Calculated properties

Within DFT (PBEsol), zinc selenide (R3m) is found to have a volume of the conventional unit cell (hexagonal axes, Z = 18) of 806.8 Å³ and a volume per atom of 22.41 Å³.
Sc2Pd21P6 (Fm-3m) was studied in r2SCAN meta-GGA, where its unit cell volume equals 1738 Å³, its number of formula units Z equals 4 and its volume per atom equals 14.98 Å³.
Within PBE+D3, K2Si2O5 (Cc) is found to have a cell volume of 1656 Å³, a number of atoms in the cell of 108 and a volume per atom of 15.33 Å³.
Within r2SCAN+rVV10, CsAlTe3 (P21/c) is found to have a conventional cell volume (Z = 4) of 786.0 Å³.
Within r2SCAN meta-GGA, Bi1 Te3 Y4 (Cmmm) is found to have a volume of the conventional unit cell of 477.8 Å³ and a number of atoms in the cell of 16.
Si2 Zr3 (P4/mbm) was studied in DFT (PBEsol), where its volume of the unit cell (Z = 2) equals 182.0 Å³ and its volume per atom equals 18.20 Å³.
Within MACE-MPA-0 (machine-learned potential), Ag4 Au4 Cu1 (I-42m) is found to have a cell volume (18 atoms) of 335.9 Å³.
Within HSE06 hybrid DFT, Nb6Cr5Ni (Immm) is found to have a volume of the unit cell (24 atoms) of 347.5 Å³.
Ba2 Bi2 O7 (Imma) was studied in DFT (PBEsol), where its volume of the unit cell (44 atoms) equals 716.7 Å³.
Within r2SCAN meta-GGA, Cu3 Pt1 Ru1 Ta1 (Cc) is found to have a unit cell volume (24 atoms) of 322.6 Å³.
Within r2SCAN meta-GGA, N3 O1 Ti8 (Cmmm) is found to have a conventional cell volume of 294.0 Å³ and a number of atoms in the cell of 24.
Nb1 Ni1 Ru2 (P4/mmm) was studied in r2SCAN meta-GGA, where its volume of the unit cell (Z = 1) equals 54.76 Å³ and its volume per atom equals 13.69 Å³.
Co1 Ge1 Ru1 Si1 (P2_1) was studied in MACE-MPA-0 (machine-learned potential), where its unit cell volume equals 103.0 Å³ and its number of atoms in the cell equals 8.
Al1 Ga1 In2 P3 Sb1 (Pmm2) was studied in PET-OMat-S (machine-learned potential), where its cell volume V (8 atoms) equals 205.1 Å³.
Ge1 Mn2 Se6 Ta1 (Pnma) was studied in r2SCAN+rVV10, where its volume of the unit cell (80 atoms) equals 1805 Å³.
Ag3 Ba1 P3 Sr2 (P6_322) was studied in r2SCAN meta-GGA, where its unit cell volume (18 atoms) equals 438.3 Å³.
antimony selenide (R-3c) was studied in PET-MAD-S 1.6 (machine-learned potential), where its unit cell volume (hexagonal axes) equals 904.7 Å³ and its number of formula units Z equals 6.
Ag2PbTe3 (Imm2) was studied in HISS, where its unit cell volume (Z = 2) equals 411.7 Å³.
Ca2 O6 Pb1 W1 (C2/m) was studied in HSE06 hybrid DFT, where its volume of the conventional unit cell (Z = 2) equals 285.7 Å³ and its volume per atom equals 14.29 Å³.
hexagonal praseodymium(III) oxide was studied in SevenNet-l3i5 (machine-learned potential), where its volume of the conventional unit cell (Z = 1) equals 80.81 Å³.
Within GFN1-xTB (tight binding), As2 In4 N1 P1 (P-42m) is found to have a unit cell volume of 195.2 Å³, a number of atoms in the cell of 8 and a volume per atom of 24.40 Å³.
Within rev-vdW-DF2, MgCu3O4 (I4mm) is found to have a unit cell volume (Z = 2) of 193.7 Å³.
Within r2SCAN meta-GGA, beta-HfB2O5 is found to have a volume of the unit cell (Z = 4) of 271.7 Å³ and a volume per atom of 8.490 Å³.
Within DFT (PBE), As4 Er1 Fe4 Rb1 (Cmmm) is found to have a unit cell volume (Z = 2) of 354.8 Å³.